* Al2 Cu4 Hf1 Zr1 (space group P-6m2): DFT (r2SCAN) compression modulus 143 GPa